Ziman's formula (on r2SCAN's electron-phonon coupling, with PBEsol's spin-orbit correction) predicts that the Li-Ca-Pb compound LiCaPb (P-6m2) has a temperature coefficient of the phonon-limited resistivity at room temperature (r2SCAN, with any spin-orbit correction) of 0.356 % per K.